We ran DFT (r2SCAN) on monoclinic Sr2CoMnSi2O10 [P21/c, no. 14] and found that its magnetic moment is 0.00 μB per atom.